Computed values

Task: estimate the the RPA on the bulk modulus (on r²SCAN's orbitals) result for Nb₃P₂ [Pnma].
Answer: bulk modulus K calculated within the RPA 206 GPa